Simulation summary

compound, space group, theory, result
AgAuI2Cl2, C2/c, r2SCAN+rVV10, "m*_DOS,h 4.6 m_e; effective density of states in the valence band at 300 K 2.5e+20 cm^-3; E(VB) − E(VB−1) 0.11 eV"
C8H4MnO4, P2/c, r2SCAN+rVV10, "m*_DOS,h 11 m_e; effective density of states in the valence band at 300 K 8.8e+20 cm^-3; spacing between the uppermost valence band and the next one of like spin 0.00 eV"
MnAs4S7, C2/m, r2SCAN+rVV10, "m*_DOS,h 2.7 m_e; effective density of states in the valence band at 300 K 1.1e+20 cm^-3; spacing between the uppermost valence band and the next one of like spin 0.06 eV"
GeOSe, C2, r2SCAN+rVV10, "m*_DOS,h 1.4 m_e; effective density of states in the valence band at 300 K 4.4e+19 cm^-3; E(VB) − E(VB−1) 1.31 eV"
CdH10C8O12, P-1, r2SCAN+rVV10, "m*_DOS,h 5.2 m_e; effective density of states in the valence band at 300 K 2.9e+20 cm^-3; E(VB) − E(VB−1) 0.21 eV"
MgGeSe3, P2_1/m, r2SCAN+rVV10, "m*_DOS,h 2.0 m_e; effective density of states in the valence band at 300 K 7.3e+19 cm^-3; E(VB) − E(VB−1) 0.21 eV"
P2S3, Pmn21, r2SCAN+rVV10, "m*_DOS,h 5.7 m_e; effective density of states in the valence band at 300 K 3.4e+20 cm^-3; E(VB) − E(VB−1) 0.00 eV"
Mn2VBr6, C2/m, r2SCAN+U+rVV10, "m*_DOS,h 5.3 m_e; effective density of states in the valence band at 300 K 3e+20 cm^-3; spacing between the uppermost valence band and the next one of like spin 0.08 eV"
SnS (stannous sulfide), Cmcm, r2SCAN+rVV10, "m*_DOS,h 2.6 m_e; effective density of states in the valence band at 300 K 1.1e+20 cm^-3; E(VB) − E(VB−1) 1.07 eV"
LiAuThTe3, Cmcm, r2SCAN+rVV10, "m*_DOS,h 1.8 m_e; effective density of states in the valence band at 300 K 6.1e+19 cm^-3; E(VB) − E(VB−1) 0.28 eV"
CdSb2O4, C2/m, r2SCAN+rVV10, "m*_DOS,h 1.8 m_e; effective density of states in the valence band at 300 K 6.2e+19 cm^-3; E(VB) − E(VB−1) 0.10 eV"
MgPSeS2, C2/m, r2SCAN+rVV10, "m*_DOS,h 2.2 m_e; effective density of states in the valence band at 300 K 8.1e+19 cm^-3; E(VB) − E(VB−1) 0.13 eV"
NaSbI4, C2/m, r2SCAN+rVV10, "m*_DOS,h 4.4 m_e; effective density of states in the valence band at 300 K 2.3e+20 cm^-3; E(VB) − E(VB−1) 0.06 eV"